| Crystal | Space group | System | Method | Remark | Result |
|---|---|---|---|---|---|
| Ag3TaS3Se | R3m | - | r2SCAN | - | directional harmonic mean hole mass ⟨1/m_h*⟩⁻¹ 0.757 m₀ |
| Pd2InPb3 | Fmm2 | - | PBEsol | - | bulk elastic modulus 81 GPa |
| CsMgF3 | Pm-3m | (211) surface | r2SCAN | - | surface IP 7.6 eV |
| amorphous Zr0.56Ti0.44Ox | - | - | r2SCAN+rVV10 | a learned potential made the glass; this method failed its lab check; its conductivities tend to be low | Allen-Feldman thermal conductivity at 100 K 0.493 W/(m·K); Allen-Feldman thermal conductivity at 150 K 0.721 W/(m·K); Allen-Feldman thermal conductivity at 200 K 0.887 W/(m·K); Allen-Feldman thermal conductivity at 250 K 1.01 W/(m·K); Allen-Feldman thermal conductivity at 400 K 1.19 W/(m·K); Allen-Feldman thermal conductivity at 500 K 1.25 W/(m·K) |